Computed values

AuS3ScSn (space group Cmcm) / r2SCAN shifted to the HSE06 gap / calculated absorption threshold measured from the band-gap energy 0.72 eV / direct absorption edge (α = 10 μm⁻¹) 1.98 eV / α at 589 nm (direct transitions only) 26 per μm / photovoltaic efficiency limit of a 0.5 μm film from direct optical transitions 13.8 %
LiV2(PO4)3 (space group P21/c) / r2SCAN+U shifted to the HSE06 gap / calculated absorption threshold measured from the band-gap energy 0.05 eV / direct absorption edge (α = 10 μm⁻¹) 3.07 eV / α at 589 nm (direct transitions only) 0.00 per μm / photovoltaic efficiency limit of a 0.5 μm film from direct optical transitions 7.8 %
Sc2Te3 (space group P-1) / r2SCAN+rVV10 shifted to the HSE06 gap / calculated absorption threshold measured from the band-gap energy 0.63 eV / direct absorption edge (α = 10 μm⁻¹) 1.81 eV / α at 589 nm (direct transitions only) 20 per μm / photovoltaic efficiency limit of a 0.5 μm film from direct optical transitions 14.2 %
CeRbSe3Sn (space group P2_1/m) / r2SCAN+rVV10 shifted to the HSE06 gap / calculated absorption threshold measured from the band-gap energy 0.16 eV / direct absorption edge (α = 10 μm⁻¹) 3.00 eV / α at 589 nm (direct transitions only) 0.83 per μm / photovoltaic efficiency limit of a 0.5 μm film from direct optical transitions 20.8 %
Ag4CuF6 (space group P4/mnc) / r2SCAN shifted to the HSE06 gap / calculated absorption threshold measured from the band-gap energy 0.68 eV / direct absorption edge (α = 10 μm⁻¹) 4.78 eV / α at 589 nm (direct transitions only) 0.00 per μm / photovoltaic efficiency limit of a 0.5 μm film from direct optical transitions 3.5 %
CuCr2O4 (space group I41/amd) / r2SCAN+U shifted to the HSE06 gap / calculated absorption threshold measured from the band-gap energy 0.18 eV / direct absorption edge (α = 10 μm⁻¹) 2.31 eV / α at 589 nm (direct transitions only) 0.00 per μm / photovoltaic efficiency limit of a 0.5 μm film from direct optical transitions 15.1 %
beta-SnS (space group Cmcm) / r2SCAN+rVV10 shifted to the HSE06 gap / calculated absorption threshold measured from the band-gap energy 0.61 eV / direct absorption edge (α = 10 μm⁻¹) 1.69 eV / α at 589 nm (direct transitions only) 30 per μm / photovoltaic efficiency limit of a 0.5 μm film from direct optical transitions 10.7 %
Cm2Br3 (space group C2/m) / r2SCAN+rVV10 shifted to the HSE06 gap / calculated absorption threshold measured from the band-gap energy 0.10 eV / direct absorption edge (α = 10 μm⁻¹) 1.47 eV / α at 589 nm (direct transitions only) 19 per μm / photovoltaic efficiency limit of a 0.5 μm film from direct optical transitions 29.5 %
C16H14N4O3S (space group P-1) / r2SCAN+rVV10 shifted to the HSE06 gap / calculated absorption threshold measured from the band-gap energy 1.30 eV / direct absorption edge (α = 10 μm⁻¹) 3.83 eV / α at 589 nm (direct transitions only) 0.00 per μm / photovoltaic efficiency limit of a 0.5 μm film from direct optical transitions 5.6 %
Rb4BiH (space group Cmcm) / r2SCAN shifted to the HSE06 gap + spin-orbit coupling / calculated absorption threshold measured from the band-gap energy 0.08 eV / direct absorption edge (α = 10 μm⁻¹) 1.36 eV / α at 589 nm (direct transitions only) 20 per μm / photovoltaic efficiency limit of a 0.5 μm film from direct optical transitions 27.5 %
P3Re (space group Pnma) / r2SCAN shifted to the HSE06 gap / calculated absorption threshold measured from the band-gap energy 0.03 eV / direct absorption edge (α = 10 μm⁻¹) 1.08 eV / α at 589 nm (direct transitions only) 24 per μm / photovoltaic efficiency limit of a 0.5 μm film from direct optical transitions 16.5 %
Tl2US2Br4 (space group C2/m) / r2SCAN+rVV10 shifted to the HSE06 gap / calculated absorption threshold measured from the band-gap energy 0.27 eV / direct absorption edge (α = 10 μm⁻¹) 2.86 eV / α at 589 nm (direct transitions only) 0.00 per μm / photovoltaic efficiency limit of a 0.5 μm film from direct optical transitions 8.5 %
CeNPZn (space group R-3m) / r2SCAN shifted to the HSE06 gap / calculated absorption threshold measured from the band-gap energy 0.25 eV / direct absorption edge (α = 10 μm⁻¹) 1.72 eV / α at 589 nm (direct transitions only) 37 per μm / photovoltaic efficiency limit of a 0.5 μm film from direct optical transitions 26.7 %
CdTe2Zn (space group P-4m2) / r2SCAN+rVV10 shifted to the HSE06 gap / calculated absorption threshold measured from the band-gap energy 0.06 eV / direct absorption edge (α = 10 μm⁻¹) 3.01 eV / α at 589 nm (direct transitions only) 3.0 per μm / photovoltaic efficiency limit of a 0.5 μm film from direct optical transitions 24.1 %
AsBa2Ca2OSb (space group I4mm) / r2SCAN+rVV10 shifted to the HSE06 gap / calculated absorption threshold measured from the band-gap energy 0.02 eV / direct absorption edge (α = 10 μm⁻¹) 2.62 eV / α at 589 nm (direct transitions only) 6.4 per μm / photovoltaic efficiency limit of a 0.5 μm film from direct optical transitions 30.2 %
C20H10ClFN2O (space group P-1) / r2SCAN+rVV10 shifted to the HSE06 gap / calculated absorption threshold measured from the band-gap energy 0.00 eV / direct absorption edge (α = 10 μm⁻¹) 2.48 eV / α at 589 nm (direct transitions only) 0.00 per μm / photovoltaic efficiency limit of a 0.5 μm film from direct optical transitions 18.6 %
Bi2Ca2CsRb (space group P4mm) / r2SCAN+rVV10 shifted to the HSE06 gap / calculated absorption threshold measured from the band-gap energy 0.21 eV / direct absorption edge (α = 10 μm⁻¹) 2.33 eV / α at 589 nm (direct transitions only) 4.4 per μm / photovoltaic efficiency limit of a 0.5 μm film from direct optical transitions 23.9 %
CdClS2Sb (space group Pnma) / r2SCAN shifted to the HSE06 gap / calculated absorption threshold measured from the band-gap energy 0.52 eV / direct absorption edge (α = 10 μm⁻¹) 3.08 eV / α at 589 nm (direct transitions only) 0.00 per μm / photovoltaic efficiency limit of a 0.5 μm film from direct optical transitions 6.9 %
N4NpPm2 (space group Pbam) / r2SCAN shifted to the HSE06 gap (remark: 4f levels left out) / calculated absorption threshold measured from the band-gap energy 0.62 eV / direct absorption edge (α = 10 μm⁻¹) 3.42 eV / α at 589 nm (direct transitions only) 0.00 per μm / photovoltaic efficiency limit of a 0.5 μm film from direct optical transitions 7.2 %
AtMnO2Sb (space group P2_1/m) / r2SCAN+rVV10 shifted to the HSE06 gap / calculated absorption threshold measured from the band-gap energy 0.56 eV / direct absorption edge (α = 10 μm⁻¹) 3.06 eV / α at 589 nm (direct transitions only) 0.00 per μm / photovoltaic efficiency limit of a 0.5 μm film from direct optical transitions 8.8 %
CuNaS4Sm2 (space group Cmcm) / r2SCAN shifted to the HSE06 gap (remark: 4f levels left out) / calculated absorption threshold measured from the band-gap energy 0.41 eV / direct absorption edge (α = 10 μm⁻¹) 3.54 eV / α at 589 nm (direct transitions only) 0.26 per μm / photovoltaic efficiency limit of a 0.5 μm film from direct optical transitions 13.2 %
F6MnNb (space group P-1) / r2SCAN+U shifted to the HSE06 gap / calculated absorption threshold measured from the band-gap energy 0.08 eV / direct absorption edge (α = 10 μm⁻¹) 5.01 eV / α at 589 nm (direct transitions only) 0.00 per μm / photovoltaic efficiency limit of a 0.5 μm film from direct optical transitions 2.8 %
Cl3CuFr (space group C2/c) / r2SCAN+rVV10 shifted to the HSE06 gap / calculated absorption threshold measured from the band-gap energy 0.01 eV / direct absorption edge (α = 10 μm⁻¹) 2.94 eV / α at 589 nm (direct transitions only) 0.00 per μm / photovoltaic efficiency limit of a 0.5 μm film from direct optical transitions 7.5 %
FeGeO4Zn (space group P4_122) / r2SCAN+U shifted to the HSE06 gap / calculated absorption threshold measured from the band-gap energy 1.77 eV / direct absorption edge (α = 10 μm⁻¹) 4.57 eV / α at 589 nm (direct transitions only) 0.088 per μm / photovoltaic efficiency limit of a 0.5 μm film from direct optical transitions 3.8 %
ClRa2Sb (space group R-3m) / r2SCAN+rVV10 shifted to the HSE06 gap / calculated absorption threshold measured from the band-gap energy 0.05 eV / direct absorption edge (α = 10 μm⁻¹) 2.00 eV / α at 589 nm (direct transitions only) 12 per μm / photovoltaic efficiency limit of a 0.5 μm film from direct optical transitions 28.8 %
Fr2Se2 (space group Immm) / r2SCAN+rVV10 shifted to the HSE06 gap / calculated absorption threshold measured from the band-gap energy 0.47 eV / direct absorption edge (α = 10 μm⁻¹) 4.24 eV / α at 589 nm (direct transitions only) 0.00 per μm / photovoltaic efficiency limit of a 0.5 μm film from direct optical transitions 10.3 %
NpSSe2 (space group P2_1/m) / r2SCAN+rVV10 shifted to the HSE06 gap / calculated absorption threshold measured from the band-gap energy 0.00 eV / α at 589 nm (direct transitions only) 8.7 per μm / photovoltaic efficiency limit of a 0.5 μm film from direct optical transitions 33.2 %
Cs2Cu2PaSe4 (space group C2/m) / r2SCAN+rVV10 shifted to the HSE06 gap / calculated absorption threshold measured from the band-gap energy 0.36 eV / direct absorption edge (α = 10 μm⁻¹) 3.48 eV / α at 589 nm (direct transitions only) 0.67 per μm / photovoltaic efficiency limit of a 0.5 μm film from direct optical transitions 15.5 %
MgO12V5 (space group P1) / r2SCAN+U shifted to the HSE06 gap / calculated absorption threshold measured from the band-gap energy 0.03 eV / direct absorption edge (α = 10 μm⁻¹) 2.36 eV / α at 589 nm (direct transitions only) 1.4 per μm / photovoltaic efficiency limit of a 0.5 μm film from direct optical transitions 20.1 %
I6Na2Zr (space group R-3) / r2SCAN+rVV10 shifted to the HSE06 gap / calculated absorption threshold measured from the band-gap energy 0.09 eV / direct absorption edge (α = 10 μm⁻¹) 2.94 eV / α at 589 nm (direct transitions only) 0.00 per μm / photovoltaic efficiency limit of a 0.5 μm film from direct optical transitions 8.1 %
RbZrS2F (space group P21/m) / r2SCAN+rVV10 shifted to the HSE06 gap / calculated absorption threshold measured from the band-gap energy 0.25 eV / direct absorption edge (α = 10 μm⁻¹) 2.96 eV / α at 589 nm (direct transitions only) 0.00 per μm / photovoltaic efficiency limit of a 0.5 μm film from direct optical transitions 6.2 %
Cs2LiNp3S8 (space group P1) / r2SCAN+rVV10 shifted to the HSE06 gap / calculated absorption threshold measured from the band-gap energy 0.14 eV / direct absorption edge (α = 10 μm⁻¹) 1.83 eV / α at 589 nm (direct transitions only) 9.2 per μm / photovoltaic efficiency limit of a 0.5 μm film from direct optical transitions 28.0 %